[r2SCAN] Cs₂Sn₂Ge₂O₇ (P3̄m1, #164): volume of the conventional unit cell (Z = 1) = 254.0 Å³
[r2SCAN+rVV10] PtZrSe₄ (P3̄m1, #164): volume of the conventional unit cell = 141.1 Å³, number of atoms in the cell = 6
[r2SCAN+rVV10] Na4Sn2Bi5 (P2/m): volume of the conventional unit cell (Z = 1) = 351.9 Å³
[r2SCAN] MnOsAl (P3m1, #156): volume of the conventional unit cell = 81.24 Å³, number of formula units Z = 2
[revPBE] SiGe (R3̄m, #166): volume of the conventional unit cell (hexagonal axes) = 269.6 Å³, number of formula units Z = 6, volume per atom = 22.46 Å³
[r2SCAN+rVV10] Cs2AgI5 (Pm): volume of the conventional unit cell (16 atoms) = 698.6 Å³, volume per atom = 43.66 Å³
[MACE-MPA-0 (machine-learned potential)] CsInZnSe₂ (Cmme, #67): volume of the conventional unit cell = 734.1 Å³, number of atoms in the cell = 20
[r2SCAN+rVV10] Cr(BF₄)F (C2/c, #15): volume of the conventional unit cell = 354.2 Å³, number of formula units Z = 4